Simulation summary

r2SCAN predicts that SrLa2Zn6 (space group P6/mmm, No. 191) has a reflectance (450 nm) of 54 %, a reflectance (550 nm) of 59 %, a reflectance (633 nm) of 65 % and a reflectance (650 nm) of 66 %.
r2SCAN+rVV10 gives K3AcBi2S6 (space group C2/m, No. 12) a vibrational free energy (50 K) of 26 meV/atom, a vibrational free energy (100 K) of 21 meV/atom, a vibrational free energy (200 K) of -2 meV/atom, a vibrational free energy (298 K) of -36 meV/atom, a vibrational free energy (600 K) of -183 meV/atom and a vibrational free energy (1000 K) of -438 meV/atom.
r2SCAN gives TiN (space group P63/mmc) a density of 4.594 g/cm³, a mean distance to the nearest neighbour of 2.020 Å, a lattice constant a of 3.499 Å, a lattice constant c of 4.218 Å and a shortest distance from Ti to another atom of 2.020 Å. Experimentally, TiN (NaCl type, Fm-3m) has a density of 5.44 g/cm³.
HSE06 gives a Nb–N defect pair (NbZr–NO) in monoclinic ZrO2 (space group P21/c, No. 14) (remark: N_O–Nb_Zr(+5) may not be converged) a binding energy (positive if they attract) (N_O(+4) + Nb_Zr(+1) → N_O–Nb_Zr(+5)) of -0.49 eV.